First-principles data

Task: estimate the r2SCAN+D3(BJ) result for C3Cl3N3 in C2/c.
Answer: electron effective mass m* 2.33 mₑ

Q: What does SevenNet-l3i5 (machine-learned potential) give for orthorhombic TlNbO4 in Pnc2?
A: The V/N is 13.4 Å3/atom.

Task: estimate the r2SCAN+rVV10 result for monoclinic Fe2Ga2Te5 in C2.
Answer: calculated minimum direct band gap 0.36 eV

Task: estimate the optB88-vdW result for orthorhombic In3PAsSb in Imm2.
Answer: formation energy -0.16 eV/atom

Q: What does r2SCAN with spin–orbit coupling give for p-type conduction in tetragonal LaAuSb2 in P4/nmm (remark: The undoped crystal's own electrons and holes change the coefficient by 10 μV/K or more up to 10²¹ per cm³ at 300 K, up to 10²¹ at 600 K and up to 10²¹ at 900 K, and the second set's often at heavier doping and lower temperature too. Those values, of which some even have their sign reversed, hang on the overlap, and on giving electrons and holes the same relaxation time. r2SCAN can close a real gap. HSE06 gives these bands no gap)?
A: The Seebeck coefficient (1e+19 cm⁻³ doping, 600 K) is -23 μV/K and the Seebeck coefficient (1e+21 cm⁻³ doping, 600 K) is -34 μV/K.

Q: What does r2SCAN+rVV10 with HSE06 band edges give for the 2D heterostructure Mo0.25W0.75Te2/PtSeS?
A: The barrier height for electrons going from PtSeS to Mo0.25W0.75Te2 is 0.845 eV.

Q: What does DFT (r2SCAN) give for orthorhombic PrNiGe2 in Cmcm?
A: The absorption cross section per unit volume of a small sphere in water from 400 to 700 nm is 15 μm²/μm³ and the absorption cross section per unit volume of a small sphere in water from 700 to 1350 nm is 6.7 μm²/μm³.

Q: What does HLE17 give for orthorhombic Mg2ZnCdPt2O8 in Imm2?
A: The calculated minimum direct band gap is 1.643 eV.